Computed values

Task: estimate the GGA-PBEsol result for BaNiSb (space group P213).
Answer: N(E) within ~0.4 eV of EF 0.623 states/eV per atom

Task: estimate the DFT-LDA result for MnNi5 (space group Amm2).
Answer: N(E) within ~0.4 eV of EF 1.536 states/eV per atom, spin polarisation of the electronic states near the Fermi level -18.75 % and highest spin magnetic moment among all atomic sites 2.805 Bohr magnetons

Task: estimate the rev-vdW-DF2 result for Sc2RuNi (space group Fm-3m).
Answer: N(E) within ~0.4 eV of EF 0.467 states/eV per atom

Q: What does GGA-PBEsol give for a neutral vacant germanium site (4-fold site) in AlCa2Ge3Zn4 (space group P-4m2) (supercell size: 40 atoms)?
A: The N(E) within ~0.4 eV of EF is 0.229 states/eV per atom.